r2SCAN+rVV10 gives Ba4AsOTe (Cmcm) a quadrupole coupling size (O) of 2.10 MHz, a highest NQR line (O) of 0.628 MHz, a field gradient Vzz (Te) of 5.01 ×10²¹ V/m² and a field gradient's asymmetry (Te) of 0.35.